Simulation summary

1. Ni2AuGe4 (R-3m): r²SCAN optical dielectric constant (real part, 633 nm) -3.3, ε_2 at 633 nm 25
2. AlTiTaO6 (aluminum titanium tantalum oxide) (P42nm): r²SCAN atomisation energy per atom including spin-orbit effects 6.87 eV/atom
3. intermetallic Mg2Pd2Au3 (C2/m): r²SCAN intensity reflection coefficient at 450 nm 52 %, intensity reflection coefficient at 550 nm 59 %, intensity reflection coefficient at 633 nm 63 %, intensity reflection coefficient at 650 nm 63 %
4. Rb4BeH6 (rubidium beryllium hydride) (Cm): r²SCAN hole band mass in a direction inclined at 8° to [001] 2.4 mₑ, b-axis hole mass m_h,b 3.8 mₑ, hole effective mass at 8° from the a* axis 7.6 mₑ
5. Sr2InGa3 (Cm): r²SCAN ε″ (interband, 3 eV) 18, ε″ (interband, 5 eV) 4.0
6. TiCoNiZn (F-43m): HSE06 electronic DOS in a window of about ±0.2 eV centered on the Fermi energy 0.644 states/eV per atom, Fermi-surface average of v_F 3.791 10⁵ m/s
7. intermetallic TbGa3 (P63/mmc): r²SCAN electrical resistivity along the a axis at 300 K 31 μΩ-cm, electrical resistivity along the c axis at 300 K 11 μΩ-cm
8. Rb3Cu2PuCl9 (C2/m): r2SCAN+rVV10 Cu–Cl nearest-neighbor distance 2.36 Å, Pu–Cl nearest-neighbor distance 2.65 Å, Rb–Cl nearest-neighbor distance 3.35 Å
9. Y4Ge (yttrium germanide) (P-3m1): r²SCAN enthalpy of formation -0.2 eV/atom
10. KLi2TaSi4O12 (C2): HSE06 calculated electronic band gap 6.4 eV
11. TiTaGe2 (Pmmm): PBEsol average volume per atom 16 A^3/atom
12. Ag2RhF8 (C2/m): r²SCAN pressure coefficient of the band gap dE_g/dP 50.4 meV/GPa, calculated volume deformation potential of the band gap a_V -1.55 eV, calculated derivative of the smallest direct gap with respect to ln V -1.82 eV, logarithmic volume derivative of the magnetic moment -0.07, bulk modulus −V(∂P/∂V) 30.8 GPa
13. gray Se, holes: r2SCAN with spin–orbit coupling (remark: The undoped crystal's own electrons and holes change the coefficient by 10 μV/K or more up to 10¹⁸ per cm³ at 900 K, and the second set's often at heavier doping and lower temperature too. Those values hang on the gap, and on giving electrons and holes the same relaxation time. r2SCAN usually makes a gap too narrow. HSE06 gives these bands a gap of 1.54 eV) Seebeck coefficient (1e+18 cm⁻³ doping, 300 K) 634 μV/K, Seebeck coefficient (1e+19 cm⁻³ doping, 300 K) 436 μV/K, Seebeck coefficient (1e+20 cm⁻³ doping, 300 K) 238 μV/K, Seebeck coefficient (1e+21 cm⁻³ doping, 300 K) 58 μV/K
14. HfTi2Ni4As4 (hafnium titanium nickel arsenide) (Pm): r²SCAN elastic constant C46 2.8 GPa
15. Fe6Ge2Si (P-62m): r²SCAN Fe RMS displacement per axis at 298 K 0.078 Å, Ge RMS displacement per axis at 298 K 0.075 Å, Si RMS displacement per axis at 298 K 0.073 Å
16. Sc2TeSe2 (Immm), antisite Se on the Te sublattice (Se_Te), growth conditions most conducive to defect formation: r2SCAN+rVV10 with HSE06 band edges energy of defect formation with the Fermi level at the gap centre 0.17 eV
17. BaMgTe2O7 (Ama2): r²SCAN shear modulus of elasticity 47.7 GPa, Young's modulus 120 GPa, Poisson's ratio ν 0.26, density ρ 5.63 g cm⁻³, bulk modulus −V(∂P/∂V) 76.3 GPa, universal anisotropy index A^U 1.4
18. Mg3MnO2(BO3)2 (C2/m): r2SCAN+U pressure coefficient of the band gap dE_g/dP 24.2 meV/GPa, calculated volume deformation potential of the band gap a_V -3.73 eV, calculated derivative of the smallest direct gap with respect to ln V -2.86 eV, logarithmic volume derivative of the magnetic moment 0.66, bulk modulus −V(∂P/∂V) 154 GPa
19. RbPbYCl6 (rubidium lead yttrium chloride) (P-31c): r2SCAN+rVV10 shifted to the HSE06 gap long-wavelength refractive index 1.74, clamped-ion dielectric permittivity ε(∞) 3.03, index of refraction n for 589 nm light 1.78, birefringence Δn at long wavelengths 0.046, birefringence at a wavelength of 589 nm 0.052, Abbe value 29
20. Ti4GaSbN2 (P-6m2): r²SCAN mean Ti Bader volume 9.8 Å3, mean Ga Bader volume 22.4 Å3, mean Sb Bader volume 24.4 Å3, mean N Bader volume 12.0 Å3
21. La6As3PS2 (C2/m), (001) surface, ending in As over La and S and, on the other side, ending in La over S: r2SCAN+rVV10 mean surface excess energy per unit area 1.50 J m-2, isotropic part of the mean tensile surface stress 0.0 N/m
22. intermetallic Rh2AgZn3 (Cmmm): r²SCAN Rh–Zn nearest-neighbor distance 2.56 Å, Ag–Zn nearest-neighbor distance 2.62 Å
23. UTcC2 (uranium technetium carbide) (Pnma), (111) surface, outermost layer C (out of UC), subsurface U, Tc, C, Tc, U (out of UC) and 4 C: r²SCAN μ_loc (topmost U atoms) 1.11 Bohr magnetons
24. IrAsTe (Pca21), uniaxial [010] strain of -1.5%: r²SCAN strong-absorption onset (α = 10 μm⁻¹) 1.945 eV, optical reflectivity at a wavelength of 589 nm 47.56 %, index of refraction n for 589 nm light 5.331, absorption index k at 589 nm 0.765, index of refraction n for 193 nm light 1.638, absorption index k at 193 nm 2.671